Q: What does PBEsol + SOC give for tetragonal AlCaIr<sub>2</sub>Ta (I-4m2, tetragonal)?
A: The total e–ph coupling constant is 0.36, the Σλ_ν/λ for the three lowest phonon branches (ν = 1–3) is 50 %, the critical temperature for superconductivity is 0.00 K, the superconducting Tc from anisotropic theory is 0.00 K, the renormalized Sommerfeld coefficient γ<sub>0</sub>(1 + λ<sub>ep</sub>) is 9.1 mJ/(K² mol of formula units) and the density of states at the Fermi level for both spins is 0.57 per eV per atom.

Q: What does r²SCAN give for cubic OTi<sub>3</sub>Zn<sub>3</sub> (Fd-3m, cubic)?
A: The total e–ph coupling constant is 0.58, the Σλ_ν/λ for the three lowest phonon branches (ν = 1–3) is 3 %, the critical temperature for superconductivity is 3.3 K, the superconducting Tc from anisotropic theory is 3.9 K, the superconducting transition temperature from the McMillan formula is 3.7 K and the Allen–Dynes T<sub>c</sub> is 3.8 K.

Q: What does GGA-PBEsol give for tetragonal Co<sub>5</sub>Pt<sub>4</sub> (I4/mmm, tetragonal)?
A: The λ<sub>ep</sub> (minority spin) is 0.83 and the minority-spin transport electron-phonon coupling constant is 0.86.

Task: estimate the r²SCAN result for cubic AlAuSr (P2<sub>1</sub>3, cubic).
Answer: total e–ph coupling constant 0.18, Σλ_ν/λ for the three lowest phonon branches (ν = 1–3) 21 %, critical temperature for superconductivity 0.00 K, superconducting Tc from anisotropic theory 0.00 K, renormalized Sommerfeld coefficient γ<sub>0</sub>(1 + λ<sub>ep</sub>) 1.8 mJ/(K² mol of formula units) and density of states at the Fermi level for both spins 0.22 per eV per atom

Task: estimate the r²SCAN result for NdPdGe2 (Cmcm).
Answer: total e–ph coupling constant 0.54, Σλ_ν/λ for the three lowest phonon branches (ν = 1–3) 23 %, superconducting critical temperature T<sub>c</sub> in the absence of 4f moments 1.2 K, superconducting critical temperature T<sub>c</sub> in anisotropic theory with 4f magnetism ignored 1.2 K, McMillan estimate of T<sub>c</sub> with the 4f electrons treated as non-magnetic 1.3 K and critical temperature T<sub>c</sub> from the Allen–Dynes formula with the 4f electrons treated as nonmagnetic 1.3 K

Task: estimate the PBEsol + SOC result for A15 Zr3Au (Pm-3n).
Answer: total e–ph coupling constant 0.64, Σλ_ν/λ for the three lowest phonon branches (ν = 1–3) 11 %, critical temperature for superconductivity 3.2 K, superconducting Tc from anisotropic theory 3.4 K, superconducting transition temperature from the McMillan formula 3.4 K and Allen–Dynes T<sub>c</sub> 3.5 K
When it is measured, the superconducting temperature is 0.92 K.

Task: estimate the GGA-PBEsol result for tetragonal CoPt<sub>2</sub> (I4/mmm, tetragonal).
Answer: λ<sub>ep</sub> (minority spin) 0.58 and minority-spin transport electron-phonon coupling constant 0.61

Task: estimate the PBEsol + SOC result for tetragonal Cu<sub>2</sub>Si<sub>2</sub>Th (I4/mmm, tetragonal).
Answer: total e–ph coupling constant 0.25, Σλ_ν/λ for the three lowest phonon branches (ν = 1–3) 36 %, critical temperature for superconductivity 0.00 K, superconducting Tc from anisotropic theory 0.00 K, renormalized Sommerfeld coefficient γ<sub>0</sub>(1 + λ<sub>ep</sub>) 3.9 mJ/(K² mol of formula units) and density of states at the Fermi level for both spins 0.27 per eV per atom

Q: What does r²SCAN give for orthorhombic CuGe<sub>3</sub>Sr<sub>2</sub> (Fmmm, orthorhombic)?
A: The total e–ph coupling constant is 0.13, the Σλ_ν/λ for the three lowest phonon branches (ν = 1–3) is 13 %, the critical temperature for superconductivity is 0.00 K, the superconducting Tc from anisotropic theory is 0.00 K, the renormalized Sommerfeld coefficient γ<sub>0</sub>(1 + λ<sub>ep</sub>) is 1.9 mJ/(K² mol of formula units) and the density of states at the Fermi level for both spins is 0.12 per eV per atom.

Task: estimate the r²SCAN result for orthorhombic BaIn<sub>2</sub>Rh (Cmcm, orthorhombic).
Answer: total e–ph coupling constant 0.38, Σλ_ν/λ for the three lowest phonon branches (ν = 1–3) 26 %, critical temperature for superconductivity 0.11 K, superconducting Tc from anisotropic theory 0.14 K, superconducting transition temperature from the McMillan formula 0.13 K and Allen–Dynes T<sub>c</sub> 0.13 K

Task: estimate the PBEsol + SOC result for tetragonal Pd<sub>2</sub>Si<sub>2</sub>Th (I4/mmm, tetragonal).
Answer: total e–ph coupling constant 0.37, Σλ_ν/λ for the three lowest phonon branches (ν = 1–3) 31 %, critical temperature for superconductivity 0.14 K, superconducting Tc from anisotropic theory 0.23 K, superconducting transition temperature from the McMillan formula 0.16 K and Allen–Dynes T<sub>c</sub> 0.16 K

Q: What does r²SCAN give for L10 GaTi?
A: The total e–ph coupling constant is 0.34, the Σλ_ν/λ for the three lowest phonon branches (ν = 1–3) is 51 %, the critical temperature for superconductivity is 0.00 K, the superconducting Tc from anisotropic theory is 0.42 K, the renormalized Sommerfeld coefficient γ<sub>0</sub>(1 + λ<sub>ep</sub>) is 3.8 mJ/(K² mol of formula units) and the density of states at the Fermi level for both spins is 0.61 per eV per atom.

Task: estimate the r²SCAN result for orthorhombic NbPd<sub>2</sub> (Immm, orthorhombic).
Answer: total e–ph coupling constant 0.40, Σλ_ν/λ for the three lowest phonon branches (ν = 1–3) 44 %, critical temperature for superconductivity 0.31 K, superconducting Tc from anisotropic theory 0.58 K, superconducting transition temperature from the McMillan formula 0.35 K and Allen–Dynes T<sub>c</sub> 0.35 K